Calculated properties

At the r2SCAN with HSE06 band edges level, the SiGe(100)–Eu interface (remark: this method failed a lab check: a barrier's change between two nitrides or other such compounds on Si or Ge) shows a φ_Bn of 0.332 eV and a φ_Bp of 0.703 eV.
At the r2SCAN+rVV10 with HSE06 band edges level, single-layer MoSSe (S side down)/Mg(0001) (remark: this method failed a lab check: a barrier's change between two contacts, against spectra) shows a φ_Bn of 0.275 eV and a φ_Bp of 1.672 eV.
According to r2SCAN+rVV10 with HSE06 band edges, YSe(100) (Fm-3m) deposited on AlAs(100) (F-43m) (remark: this method failed a lab check: a barrier's change between two metals on one substrate) has a φ_Bn of 0.528 eV and a φ_Bp of 1.45 eV.
At the r2SCAN with HSE06 band edges level, the AlGaAs2(001)–V3B2 interface (remark: this method failed its lab check) shows a φ_Bn of 0.65 eV and a φ_Bp of 1.09 eV.
At the r2SCAN with hybrid band edges level, a-NbO1.52N0.65 on 4H-SiC (remark: a learned potential made the glass; this method failed a lab check: barrier for electrons) shows a conduction-band offset ΔE_c (NbO1.52N0.65 relative to 4H-SiC) of -0.576 eV.
According to r2SCAN+rVV10 with HSE06 band edges, Zn(0001) in contact with Sr-terminated SrHfO3(101) has a φ_Bn of 2.33 eV.
At the r2SCAN+rVV10 with HSE06 band edges level, I41/amd Sn(100) on P63mc AlN(10-10) (remark: this method failed a lab check: a barrier's change between two metals on one substrate) shows a φ_Bn of 2.47 eV and a φ_Bp of 3.17 eV.
According to r2SCAN+rVV10 with HSE06 band edges, SmRh(110) (Pm-3m) deposited on Bi2MgO6(110) (P4_2/mnm) (remark: this method failed a lab check: a barrier's change between two metals on one substrate; 4f levels left out) has a φ_Bn of -1.14 eV and a φ_Bp of 2.21 eV.
At the r2SCAN with HSE06 band edges level, Pb on BP(110) (remark: this method failed a lab check: a barrier's change between two contacts on one III–V crystal; this method failed a lab check: a barrier's change between two nitrides or other such compounds on Si or Ge) shows a φ_Bn of 1.32 eV and a φ_Bp of 0.632 eV.
At the r2SCAN with HSE06 band edges level, the GaAs(100)–PdIn interface (remark: this method failed a lab check: a barrier's change between two contacts on one III–V crystal; this method failed a lab check: a barrier's change between two nitrides or other such compounds on Si or Ge) shows a φ_Bn of 0.70 eV and a φ_Bp of 0.52 eV.
At the r2SCAN with HSE06 band edges level, the ZnO(000-1)–Pd5In3 interface (remark: this method failed its lab check) shows a φ_Bn of 0.29 eV and a φ_Bp of 2.21 eV.
At the r2SCAN+rVV10 with HSE06 band edges level, In(101) (I4/mmm) deposited on CeO2(111) (Fm-3m) (remark: this method failed a lab check: a barrier's change between two metals on one substrate) shows a φ_Bn of 0.76 eV and a φ_Bp of 2.71 eV.
At the r2SCAN with HSE06 band edges level, the Si(110)–Ni3Ge interface shows a φ_Bn of 0.59 eV and a φ_Bp of 0.53 eV.
At the r2SCAN with HSE06 band edges level, the ZnO(10-10)–Sc interface (remark: this method failed its lab check) shows a φ_Bn of -0.48 eV and a φ_Bp of 2.98 eV.
At the r2SCAN+rVV10 with HSE06 band edges level, Na(110) (Im-3m) deposited on BaPdS2(010) (Cmcm) (remark: this method failed a lab check: a barrier's change between two metals on one substrate) shows a φ_Bn of 0.142 eV and a φ_Bp of 1.06 eV.
At the r2SCAN with HSE06 band edges level, the AlGaN2(0001)–Ni3B interface (remark: this method failed its lab check) shows a φ_Bn of 1.96 eV and a φ_Bp of 2.22 eV.